Computed values

1L-platinum diselenide/1L-tin diselenide | r²SCAN+rVV10 with HSE06 band edges (remark: this method failed a lab check: barrier for holes) | ΔEv (SnSe2 relative to PtSe2): -0.678 eV